We ran LDA on ScBiAl2O6 [P4/mmm] and found that its unit-cell volume (Z = 1) is 97.66 Å³.

We ran GGA-PBEsol on RuTi₄ [I4/m] and found that its unit-cell volume (10 atoms) is 154.8 Å³.

When Zn2As2O7 [C2/c] is calculated with HSE, the unit-cell volume (Z = 12) is 1639 Å³ and the volume per atom is 12.42 Å³.

We ran r2SCAN+rVV10 on HgCuSCl [Pbam] and found that its unit-cell volume is 701.4 Å³ and its number of atoms in the cell is 32.

We ran r²SCAN on KYIn2I5Cl [P1] and found that its unit-cell volume (Z = 1) is 445.0 Å³.

When VTa2C3 [P-3m1] is calculated with GGA-PBE, the unit-cell volume (Z = 1) is 63.36 Å³.

When SnGe₄SSe₄ [R3m] is calculated with LDA (remark: doubtful: it relaxed to a cell whose proportions differ from the given one's by over 8%), the unit-cell volume (hexagonal axes) is 653.4 Å³, the number of formula units Z is 3 and the volume per atom is 21.78 Å³.

When HfSnPtSe6 [R3] is calculated with HSE06+D3, the unit-cell volume (hexagonal axes) is 679.7 Å³ and the number of formula units Z is 3.

When GeI2 [P63mc] is calculated with rVV10, the unit-cell volume (6 atoms) is 219.3 Å³.

We ran rev-vdW-DF2 on ZnIrLi₂ [F4̄3m] and found that its unit-cell volume (16 atoms) is 213.8 Å³.

We ran r²SCAN on ZrNH [P4₂/mmc] and found that its unit-cell volume is 63.33 Å³ and its number of atoms in the cell is 6.

We ran r2SCAN+U on NaAlCrF6 [Pc] and found that its unit-cell volume (18 atoms) is 211.7 Å³.

When InCaO₂Cl [C2/m] is calculated with r²SCAN, the unit-cell volume (20 atoms) is 363.4 Å³ and the volume per atom is 18.17 Å³.

We ran PET-OMat-S (machine-learned potential) on Al₂In₃As₄Sb [Imm2] and found that its unit-cell volume is 566.2 Å³ and its number of atoms in the cell is 20.

We ran PET-OMat-S (machine-learned potential) on NbLiN₂ [R3̄m] and found that its unit-cell volume (hexagonal axes) is 127.8 Å³ and its number of atoms in the cell is 12.

When Al₃BAs₄ [P4̄3m] is calculated with PBE+D4, the unit-cell volume (Z = 1) is 162.7 Å³ and the volume per atom is 20.34 Å³.

We ran PET-OMat-S (machine-learned potential) on Ni₄PdCo [P2/m] and found that its unit-cell volume is 69.61 Å³ and its number of formula units Z is 1.

When CuAgLi₂Te₂ [Pmc2₁] is calculated with r2SCAN+rVV10, the unit-cell volume (Z = 2) is 245.2 Å³.

When Cu₅SrTe₆ [C2/m] is calculated with PET-MAD-S 1.6 (machine-learned potential), the unit-cell volume is 605.7 Å³, the number of formula units Z is 2 and the volume per atom is 25.24 Å³.

When AlGa₂As₃ [I4̄m2] is calculated with GFN1-xTB (tight binding), the unit-cell volume (Z = 2) is 278.6 Å³.

We ran PET-OMat-S (machine-learned potential) on SnInPt [P4̄m2] and found that its unit-cell volume is 274.2 Å³ and its number of formula units Z is 4.

We ran LAK on B2 AlNi [Pm3̄m] and found that its unit-cell volume (Z = 1) is 24.18 Å³.

When V₅Ge [Cmmm] is calculated with r2SCAN+rVV10, the unit-cell volume is 159.1 Å³ and the number of formula units Z is 2.

We ran MACE-MPA-0 (machine-learned potential) on Zn₃CdSe₄ [P4̄3m] and found that its unit-cell volume is 202.1 Å³ and its number of formula units Z is 1.

When PbRh [P6/mmm] is calculated with RPBE, the unit-cell volume (6 atoms) is 132.8 Å³.

When CoIrSi₂ [Pmc2₁] is calculated with GGA-PBE, the unit-cell volume is 103.2 Å³, the number of atoms in the cell is 8 and the volume per atom is 12.90 Å³.

When cubic GaN is calculated with PBE+D3(BJ), the unit-cell volume (Z = 4) is 92.21 Å³.

We ran PET-OMat-S (machine-learned potential) on c-BP and found that its unit-cell volume is 93.93 Å³ and its number of atoms in the cell is 8.

When Zn₄Cs₂Rb₂As₃P [Cm] is calculated with GGA-PBEsol, the unit-cell volume is 675.9 Å³, the number of formula units Z is 2 and the volume per atom is 28.16 Å³.

When IrPt7Ge2Si6 [Pm] is calculated with GGA-PBE, the unit-cell volume (Z = 1) is 249.7 Å³.

When Al₂ReMoLi₂ [P4/nmm] is calculated with r²SCAN, the unit-cell volume is 196.0 Å³ and the number of formula units Z is 2.

When YLu [R3̄m] is calculated with GGA-PBEsol, the unit-cell volume (hexagonal axes, 6 atoms) is 173.7 Å³.